Computed values

Task: estimate the r²SCAN+U shifted to the HSE06 gap result for V3MoO6 [R3].
Answer: calculated blueshift of the absorption onset from the bandgap 0.21 eV, direct absorption onset at α = 10 μm⁻¹ 2.46 eV, linear absorption coefficient (direct transitions, 589 nm) 0.90 per μm and limiting efficiency of a 0.5-micrometre-thick solar cell based on the direct absorption spectrum 17.9 %

Q: What does r²SCAN+rVV10 give for the rhombohedral Bi2Te2Se(0001)/cubic InP(111)A interface, coincidence cell 2?
A: The ideal work of separation is 0.384 J/m², the shortest interatomic distance across the interface is 3.20 Å and the dipole potential step across the interface is -0.400 eV.

Task: estimate the r²SCAN+rVV10 shifted to the HSE06 gap result for Rb2Tl3NpS6 [C2/m, No. 12].
Answer: calculated blueshift of the absorption onset from the bandgap 0.41 eV, direct absorption onset at α = 10 μm⁻¹ 2.27 eV, linear absorption coefficient (direct transitions, 589 nm) 0.50 per μm and limiting efficiency of a 0.5-micrometre-thick solar cell based on the direct absorption spectrum 17.4 %

Q: What does r²SCAN give for Rb3AgO3 [P-1]?
A: The conduction-band effective mass at 11° from [01−1] is 5.6 m₀ and the conduction-band effective mass at 9° from [1−10] is 29 m₀.